First-principles data

| Compound | Symmetry | Method | Valence band DOS mass [m_e] | 300 K effective density of valence-band states N_V [per cm³] | Splitting between the top valence band and the next same-spin band [eV] |
|---|---|---|---|---|---|
| orthorhombic GdPoAt | Pmmn | r2SCAN+rVV10 | 1.2 | 3.4e+19 | 0.06 |